| compound | symmetry | case | theory | remark | result | experiment |
|---|---|---|---|---|---|---|
| antiperovskite Mn4N | Pm-3m | - | MS-B86bl | - | D(E) averaged from about 0.4 eV below to about 0.4 eV above E_F 0.953 states/eV per atom; spin polarization near the Fermi level -25.83 %; maximum spin magnetic moment on a single atom 3.818 μB | ordered moment = 3.8 μB (for Mn, 1a site) |
| monoclinic CrVMoTaC2 | Pm | (2,2) superlattice | PBEsol | - | D(E) averaged from about 0.4 eV below to about 0.4 eV above E_F 0.643 states/eV per atom | - |
| MgAgAs | P4/nmm | - | PBEsol | - | D(E) averaged from about 0.4 eV below to about 0.4 eV above E_F 0.106 states/eV per atom; Hill shear modulus 27.63 GPa; Young's modulus E in the Hill approximation 74.03 GPa; elastic tensor component C11 117.9 GPa; elastic tensor component C12 41.28 GPa; elastic tensor component C13 64.97 GPa | - |
| ReWTe4 | P-3m1 | - | HSE06 | - | D(E) averaged from about 0.4 eV below to about 0.4 eV above E_F 0.172 states/eV per atom; spin polarization near the Fermi level 86.55 %; maximum spin magnetic moment on a single atom 1.147 μB | - |
| tetragonal SnPd7Sb2 | I4/mmm | neutral native Pd interstitial, simulation box of 30 atoms | r2SCAN | - | D(E) averaged from about 0.4 eV below to about 0.4 eV above E_F 0.367 states/eV per atom | - |
| tetragonal Al2PN | P4/mmm | - | r2SCAN | - | D(E) averaged from about 0.4 eV below to about 0.4 eV above E_F 0.141 states/eV per atom; maximum zone-centre vibrational frequency of the computational cell 551.9 cm⁻¹ | - |
| cubic SnCu6O8 | Fm-3m | neutral native Cu interstitial, simulation box of 30 atoms | PBEsol | - | D(E) averaged from about 0.4 eV below to about 0.4 eV above E_F 0.483 states/eV per atom | - |
| tetragonal ordered Zr0.5Ti0.5Fe | P4/mmm | neutral Ti vacancy, simulation box of 32 atoms | HSE06 | doubtful: the average over energy may be far from the value at the Fermi level itself, and can even change the other way | D(E) averaged from about 0.4 eV below to about 0.4 eV above E_F 0.268 states/eV per atom | - |
| tetragonal Al10CuCoW4 | P4/mmm | Mo substitutional on W (next to 8 Al and 4 Co), dopant: Mo, 12.5% | PBEsol | - | D(E) averaged from about 0.4 eV below to about 0.4 eV above E_F 0.358 states/eV per atom; spin polarization near the Fermi level -38.10 %; total magnetic moment per cell 3.267 μB; maximum spin magnetic moment on a single atom 1.293 μB | - |
| trigonal ordered W0.5Mo0.5Al5 | P312 | - | HSE06 | - | D(E) averaged from about 0.4 eV below to about 0.4 eV above E_F 0.141 states/eV per atom | - |
| tetragonal PtCr2WC | P4/mmm | +1% (001) biaxial strain | AM05 | - | D(E) averaged from about 0.4 eV below to about 0.4 eV above E_F 0.969 states/eV per atom; maximum spin magnetic moment on a single atom 1.236 μB | - |
| orthorhombic PbTi8Ge3 | Imm2 | pressurized to 2.5 GPa | r2SCAN+SOC | - | D(E) averaged from about 0.4 eV below to about 0.4 eV above E_F 0.714 states/eV per atom | - |
| tetragonal Ni4PdIrGe4Si2 | I4mm | +2.4% (100) biaxial strain | HSE06 | - | D(E) averaged from about 0.4 eV below to about 0.4 eV above E_F 0.342 states/eV per atom; E(ε) − E(0) 11.61 meV per atom; ⟨σ_∥⟩ (tension positive) 5.556 GPa | - |
| orthorhombic ZnAg2SiS2Te2 | Fmm2 | - | PBEsol | - | D(E) averaged from about 0.4 eV below to about 0.4 eV above E_F 0.082 states/eV per atom | - |
| hexagonal Bi2ZrTi3P2 | P-6m2 | P3m1 ordered phase, 23% dissimilar pairs | PBEsol | doubtful: a label or description may not fit the structure that was computed | D(E) averaged from about 0.4 eV below to about 0.4 eV above E_F 0.520 states/eV per atom; ΔE relative to the P3m1 ordered structure (27% unlike pairs) 1.856 meV per atom | - |
| orthorhombic InZnCa | Pnma | Cd substitutional on In, sublattice concentration 1/8 | GAM | - | D(E) averaged from about 0.4 eV below to about 0.4 eV above E_F 0.513 states/eV per atom | - |
| monoclinic ordered TiS1.5Se0.5 | C2/m | - | GFN1-xTB (tight binding) | - | D(E) averaged from about 0.4 eV below to about 0.4 eV above E_F 1.531 states/eV per atom | - |
| Mg2Pd2Pt4B | I4/mmm | - | PBEsol | - | D(E) averaged from about 0.4 eV below to about 0.4 eV above E_F 0.517 states/eV per atom; E_mix (ref. Mg2Pt6B and Mg2Pd6B, both Fm-3m) -15.51 meV per atom | - |
| tetragonal Mo | I4/mmm | - | r2SCAN | - | D(E) averaged from about 0.4 eV below to about 0.4 eV above E_F 0.831 states/eV per atom | - |
| triclinic In6N2P2SbAs | P1 | - | mTASK | - | D(E) averaged from about 0.4 eV below to about 0.4 eV above E_F 0.036 states/eV per atom | - |
| orthorhombic Al4Cu2Rh | Cmmm | neutral Cu-on-Rh antisite, simulation box of 42 atoms | r2SCAN+D3(BJ)-ATM | - | D(E) averaged from about 0.4 eV below to about 0.4 eV above E_F 0.207 states/eV per atom | - |
| orthorhombic AlPd4La | Cmmm | neutral La vacancy, simulation box of 36 atoms | HSE06 | - | D(E) averaged from about 0.4 eV below to about 0.4 eV above E_F 0.267 states/eV per atom | - |
| tetragonal Pt2Nb3W3 | P-4m2 | - | PBEsol | - | D(E) averaged from about 0.4 eV below to about 0.4 eV above E_F 1.035 states/eV per atom | - |
| trigonal Co8NbMg3 | P3m1 | neutral Nb-on-Co antisite (site 4 of 4), simulation box of 36 atoms | PBEsol | - | D(E) averaged from about 0.4 eV below to about 0.4 eV above E_F 1.189 states/eV per atom; spin polarization near the Fermi level -26.59 %; total magnetic moment per cell 17.87 μB; maximum spin magnetic moment on a single atom 1.263 μB | - |